First-principles data

Within r2SCAN+rVV10 and r2SCAN, Ba3Sb2P (P-62m) is found to have an effective LO phonon energy ħω_LO of 19 meV.